Calculated properties

With r²SCAN, we obtain for Ga2Zn2Au5 (C2/m) a plasma frequency of 5.96 eV, a rms Fermi velocity of 9.21 ×10⁵ m/s, a resistivity times mean free path of 13.5 ×10⁻¹⁶ Ω m², a lowest plasma frequency of 5.45 eV, a highest plasma frequency of 6.41 eV and a resistivity times mean free path along best axis of 12.2 ×10⁻¹⁶ Ω m².
With r²SCAN, we obtain for Au12CuPd3 (P4/mmm) a plasma frequency of 6.99 eV, a rms Fermi velocity of 9.91 ×10⁵ m/s, a resistivity times mean free path of 10.5 ×10⁻¹⁶ Ω m², a lowest plasma frequency of 6.93 eV, a highest plasma frequency of 7.11 eV and a resistivity times mean free path along best axis of 10.1 ×10⁻¹⁶ Ω m².
With r²SCAN, we obtain for PtIrTi2 (P4/mmm) a plasma frequency of 4.63 eV, a rms Fermi velocity of 4.03 ×10⁵ m/s, a resistivity times mean free path of 10.1 ×10⁻¹⁶ Ω m², a lowest plasma frequency of 3.53 eV, a highest plasma frequency of 5.09 eV and a resistivity times mean free path along best axis of 8.64 ×10⁻¹⁶ Ω m².
With r2SCAN+rVV10, we obtain for La6Sb2AsTe3 (C2/m) a plasma frequency of 3.05 eV, a rms Fermi velocity of 5.15 ×10⁵ m/s, a resistivity times mean free path of 28.7 ×10⁻¹⁶ Ω m², a lowest plasma frequency of 2.81 eV, a highest plasma frequency of 3.25 eV and a resistivity times mean free path along best axis of 25.6 ×10⁻¹⁶ Ω m².
Calculations on Co2Si3 (P-3m1) with r²SCAN yield a plasma frequency of 3.21 eV, a rms Fermi velocity of 3.74 ×10⁵ m/s, a resistivity times mean free path of 22.1 ×10⁻¹⁶ Ω m², a lowest plasma frequency of 3.07 eV, a highest plasma frequency of 3.27 eV and a resistivity times mean free path along best axis of 21.7 ×10⁻¹⁶ Ω m².
With r²SCAN, we obtain for In2Ni2Sc (P4/nmm) a plasma frequency of 3.91 eV, a rms Fermi velocity of 4.32 ×10⁵ m/s, a resistivity times mean free path of 14.6 ×10⁻¹⁶ Ω m², a lowest plasma frequency of 2.09 eV, a highest plasma frequency of 4.55 eV and a resistivity times mean free path along best axis of 10.8 ×10⁻¹⁶ Ω m².
Calculations on GaPd3Ag3O8 (C2/m) with r²SCAN yield a plasma frequency of 0.28 eV, a rms Fermi velocity of 1.21 ×10⁵ m/s, a resistivity times mean free path of 844 ×10⁻¹⁶ Ω m², a lowest plasma frequency of 0.20 eV, a highest plasma frequency of 0.32 eV and a resistivity times mean free path along best axis of 658 ×10⁻¹⁶ Ω m².
Calculations on SnIrLa (Pnma) with r²SCAN yield a plasma frequency of 2.86 eV, a rms Fermi velocity of 3.58 ×10⁵ m/s, a resistivity times mean free path of 25.6 ×10⁻¹⁶ Ω m², a lowest plasma frequency of 2.58 eV, a highest plasma frequency of 3.14 eV and a resistivity times mean free path along best axis of 23.1 ×10⁻¹⁶ Ω m².
With r²SCAN, we obtain for In4ZnHf5 (P4/mmm) a plasma frequency of 4.44 eV, a rms Fermi velocity of 5.14 ×10⁵ m/s, a resistivity times mean free path of 14.0 ×10⁻¹⁶ Ω m², a lowest plasma frequency of 2.73 eV, a highest plasma frequency of 5.08 eV and a resistivity times mean free path along best axis of 10.9 ×10⁻¹⁶ Ω m².
With r²SCAN, we obtain for Zr2BaAs2O (P4/mmm) a plasma frequency of 3.31 eV, a rms Fermi velocity of 4.94 ×10⁵ m/s, a resistivity times mean free path of 23.5 ×10⁻¹⁶ Ω m², a lowest plasma frequency of 2.53 eV, a highest plasma frequency of 3.63 eV and a resistivity times mean free path along best axis of 19.4 ×10⁻¹⁶ Ω m².
Calculations on Rh5Mg2B3 (P4/mbm) with r²SCAN yield a plasma frequency of 4.13 eV, a rms Fermi velocity of 5.45 ×10⁵ m/s, a resistivity times mean free path of 17.1 ×10⁻¹⁶ Ω m², a lowest plasma frequency of 3.56 eV, a highest plasma frequency of 5.09 eV and a resistivity times mean free path along best axis of 11.7 ×10⁻¹⁶ Ω m².
Calculations on NiEuSi2 (Cmcm) with r²SCAN yield a plasma frequency of 2.76 eV, a rms Fermi velocity of 2.97 ×10⁵ m/s, a resistivity times mean free path of 20.9 ×10⁻¹⁶ Ω m², a lowest plasma frequency of 2.25 eV, a highest plasma frequency of 3.02 eV and a resistivity times mean free path along best axis of 17.4 ×10⁻¹⁶ Ω m².
Calculations on ZrFe2Sr3O9 (P-3m1) with r2SCAN+U yield a plasma frequency of 1.43 eV, a rms Fermi velocity of 4.01 ×10⁵ m/s, a resistivity times mean free path of 106 ×10⁻¹⁶ Ω m², a lowest plasma frequency of 1.32 eV, a highest plasma frequency of 1.48 eV and a resistivity times mean free path along best axis of 99.0 ×10⁻¹⁶ Ω m².
With r²SCAN, we obtain for Ag2Mg4Ba (P42/mnm) a plasma frequency of 4.50 eV, a rms Fermi velocity of 6.17 ×10⁵ m/s, a resistivity times mean free path of 16.5 ×10⁻¹⁶ Ω m², a lowest plasma frequency of 4.21 eV, a highest plasma frequency of 5.05 eV and a resistivity times mean free path along best axis of 13.6 ×10⁻¹⁶ Ω m².
With r²SCAN, we obtain for Mg2Pd3Zn3 (Pmmm) a plasma frequency of 7.15 eV, a rms Fermi velocity of 9.48 ×10⁵ m/s, a resistivity times mean free path of 9.63 ×10⁻¹⁶ Ω m², a lowest plasma frequency of 6.53 eV, a highest plasma frequency of 7.75 eV and a resistivity times mean free path along best axis of 8.74 ×10⁻¹⁶ Ω m².
Calculations on InPdRhCa (F-43m) with r²SCAN yield a plasma frequency of 4.64 eV, a rms Fermi velocity of 5.11 ×10⁵ m/s and a resistivity times mean free path of 13.6 ×10⁻¹⁶ Ω m².
Calculations on AlCu4Y2Si3 (P-4m2) with r²SCAN yield a plasma frequency of 4.73 eV, a rms Fermi velocity of 6.80 ×10⁵ m/s, a resistivity times mean free path of 15.7 ×10⁻¹⁶ Ω m², a lowest plasma frequency of 4.26 eV, a highest plasma frequency of 4.94 eV and a resistivity times mean free path along best axis of 14.4 ×10⁻¹⁶ Ω m².
Calculations on Sc2Pd2Si (C2/c) with r²SCAN yield a plasma frequency of 2.37 eV, a rms Fermi velocity of 2.84 ×10⁵ m/s, a resistivity times mean free path of 26.4 ×10⁻¹⁶ Ω m², a lowest plasma frequency of 2.02 eV, a highest plasma frequency of 2.76 eV and a resistivity times mean free path along best axis of 20.7 ×10⁻¹⁶ Ω m².
Calculations on Ba4GeSeBr2 (P2/m) with r2SCAN+rVV10 yield a plasma frequency of 0.41 eV, a rms Fermi velocity of 1.85 ×10⁵ m/s, a resistivity times mean free path of 589 ×10⁻¹⁶ Ω m², a lowest plasma frequency of 0.30 eV, a highest plasma frequency of 0.56 eV and a resistivity times mean free path along best axis of 324 ×10⁻¹⁶ Ω m².
With r²SCAN, we obtain for AlIr2Sr2Si (P4mm) a plasma frequency of 3.26 eV, a rms Fermi velocity of 4.56 ×10⁵ m/s, a resistivity times mean free path of 21.7 ×10⁻¹⁶ Ω m², a lowest plasma frequency of 3.23 eV, a highest plasma frequency of 3.32 eV and a resistivity times mean free path along best axis of 21.6 ×10⁻¹⁶ Ω m².
Calculations on ScNiRu (Imma) with r²SCAN yield a plasma frequency of 3.92 eV, a rms Fermi velocity of 3.19 ×10⁵ m/s, a resistivity times mean free path of 11.4 ×10⁻¹⁶ Ω m², a lowest plasma frequency of 2.94 eV, a highest plasma frequency of 5.02 eV and a resistivity times mean free path along best axis of 7.59 ×10⁻¹⁶ Ω m².
Calculations on Zr3PdAu2Al3 (P-62m) with r²SCAN yield a plasma frequency of 2.60 eV, a rms Fermi velocity of 3.93 ×10⁵ m/s, a resistivity times mean free path of 29.5 ×10⁻¹⁶ Ω m², a lowest plasma frequency of 2.14 eV, a highest plasma frequency of 3.34 eV and a resistivity times mean free path along best axis of 19.1 ×10⁻¹⁶ Ω m².
Calculations on PdY2Ca (Cmcm) with r²SCAN yield a plasma frequency of 2.07 eV, a rms Fermi velocity of 2.36 ×10⁵ m/s, a resistivity times mean free path of 29.0 ×10⁻¹⁶ Ω m², a lowest plasma frequency of 1.70 eV, a highest plasma frequency of 2.29 eV and a resistivity times mean free path along best axis of 25.2 ×10⁻¹⁶ Ω m².
Calculations on CaTiPd6 (P4/mmm) with r²SCAN yield a plasma frequency of 3.61 eV, a rms Fermi velocity of 3.59 ×10⁵ m/s, a resistivity times mean free path of 15.7 ×10⁻¹⁶ Ω m², a lowest plasma frequency of 3.51 eV, a highest plasma frequency of 3.80 eV and a resistivity times mean free path along best axis of 15.1 ×10⁻¹⁶ Ω m².